{"compound": "monoclinic VMgBiO5", "space_group": "P21/c", "method": "r2SCAN+SOC", "energy separation of the spin-split valence bands [meV]": 0.00, "spin-splitting parameter α of the valence band [eV Å]": 0.00, "conduction-band spin splitting [meV]": 0.00, "spin-splitting coefficient αCB [eV Å]": 0.00}
{"compound": "glassy silicon lithium boron oxide (Si0.69Li0.24B0.07O1.605)", "method": "r2SCAN+rVV10", "remark": "a learned potential made the glass", "ρ [g/cm3]": 2.200, "tensile modulus [GPa]": 53.143, "average cation coordination number": 3.792, "average bond length [Å]": 1.683, "ΔEf [eV/atom]": -2.854}
{"compound": "monoclinic K2TeSe3", "space_group": "P21/c", "method": "r2SCAN+rVV10", "lattice thermal conductivity κa at 300 K from r2SCAN BTE calculations [W m⁻¹ K⁻¹]": 0.37, "b-axis κl at T = 300 K obtained by solving the BTE with the r²SCAN functional [W m⁻¹ K⁻¹]": 0.83, "κL,c(300 K) from DFT (r2SCAN) + phonon BTE [W m⁻¹ K⁻¹]": 0.56, "phonon mean free path at 50% cumulative lattice thermal conductivity at 300 K (BTE, r2SCAN) [nm]": 4.4, "directionally averaged lattice thermal conductivity κl at 300 K for a monoisotopic composition (Peierls–Boltzmann equation, r2SCAN) [W m⁻¹ K⁻¹]": 0.59, "τ_4ph⁻¹/τ_tot⁻¹ for heat-carrying modes (r2SCAN-BTE, T = 300 K) [%]": 16.6}
{"compound": "triclinic Cu9Ti2O22B6", "space_group": "P-1", "method": "r2SCAN+U", "Weiss constant θ [K]": -111}
{"compound": "rhombohedral NpZn2RbBr8", "space_group": "R-3", "method": "r2SCAN+rVV10 shifted to the HSE06 gap", "refractive index extrapolated to infinite wavelength": 1.81, "ε∞": 3.26, "optical constant n at 589 nm": 1.84, "static electronic birefringence": 0.029, "birefringence at 589 nm": 0.033, "reciprocal dispersive power": 35}
{"compound": "trigonal CrScTeO6", "space_group": "P-31c", "method": "r²SCAN", "total magnetic moment per atom [μ_B/atom]": 0.0}
{"compound": "monoclinic C14H18MgO", "space_group": "C2/c", "method": "r2SCAN+rVV10", "Bader partial charge averaged over Mg sites [e]": 1.74, "Bader partial charge averaged over H sites [e]": 0.04, "Bader partial charge averaged over C sites [e]": -0.09, "Bader partial charge averaged over O sites [e]": -1.18}
{"compound": "C6H6N2O8U", "space_group": "Pc", "method": "r2SCAN+rVV10", "mean vibrational wavenumber of the U sublattice [1/cm]": 135, "mean vibrational wavenumber of the C sublattice [1/cm]": 920, "mean vibrational wavenumber of the O sublattice [1/cm]": 453, "mean vibrational wavenumber of the N sublattice [1/cm]": 727, "mean vibrational wavenumber of the H sublattice [1/cm]": 1658}
{"compound": "tetragonal Mo5Ti15N19", "space_group": "P4/m", "system": "neutral vacant nitrogen site", "method": "r²SCAN", "total magnetic moment change ΔM upon vacancy formation [μB]": 1.05}
{"compound": "orthorhombic TiCaO3", "measured": "band gap = 3.5 eV (perovskite, approximate)", "method": "PBEsol", "calculated VBM–CBM gap [eV]": 2.4}
{"compound": "monoclinic Ga3ZnMg3", "space_group": "C2/m", "method": "r²SCAN", "remark": "metallic, and in good metals electrons carry most of the heat", "bulk modulus divided by modulus of rigidity": 2.56, "longitudinal elastic wave velocity (vl) [km/s]": 4.53, "transverse speed of sound [km/s]": 2.29, "average sound velocity [km/s]": 2.57, "Debye temperature θD [K]": 287, "minimum lattice contribution to the thermal conductivity [W m⁻¹ K⁻¹]": 0.71}
{"compound": "orthorhombic GaLaOS2", "space_group": "Pbcm", "method": "r²SCAN", "mean vibrational wavenumber of the La sublattice [1/cm]": 107, "mean vibrational wavenumber of the Ga sublattice [1/cm]": 216, "mean vibrational wavenumber of the O sublattice [1/cm]": 439, "mean vibrational wavenumber of the S sublattice [1/cm]": 237}
{"compound": "trigonal ScLuRb2S4", "space_group": "P-3m1", "method": "r²SCAN", "calculated VBM–CBM gap [eV]": 2.3}
{"compound": "triclinic SrRh2P4O14", "space_group": "P-1", "system": "p-type carriers", "method": "r2SCAN+SOC", "largest ratio of power factor to scattering time at 300 K [×10¹⁰ W/(m K² s)]": 8.6, "largest ratio of power factor to scattering time at 600 K [×10¹⁰ W/(m K² s)]": 10, "largest ratio of power factor to scattering time at 900 K [×10¹⁰ W/(m K² s)]": 11}
{"compound": "orthorhombic Zn4Ni3Sc2", "space_group": "Fmmm", "method": "r²SCAN", "average Bader volume of Sc [Å³]": 11.1, "average Bader volume of Ni [Å³]": 13.9, "average Bader volume of Zn [Å³]": 16.2}
{"compound": "monoclinic Sn2SiGe5", "space_group": "Cm", "system": "biaxial ε∥ = +3%, (001) plane", "method": "r²SCAN", "lowest zone-center optical phonon frequency (negative if imaginary) [1/cm]": 53.69}